DFT results

## NaLa2InSe4 [#10]
r2SCAN+rVV10 shifted to the HSE06 gap results
calculated onset energy in excess of the band gap Eg: 0.94 eV
direct optical absorption onset E_onset at 10 μm⁻¹: 2.84 eV
direct optical absorption coefficient α at λ = 589 nm: 1.1 per μm
ideal solar cell efficiency for a 0.5 μm thick absorber with direct absorption only: 11.6 %

## La2RhPtIn4 [Amm2]
r²SCAN results
lanthanum 5d occupation number per atom: 2.1
DOS-weighted average of E − EF over occupied La 5d states: -2.65 eV
lanthanum 4f occupation number per atom: 0.2
DOS-weighted average of E − EF over occupied La 4f states: -1.86 eV
rhodium 4d occupation number per atom: 8.4
DOS-weighted average of E − EF over occupied Rh 4d states: -2.38 eV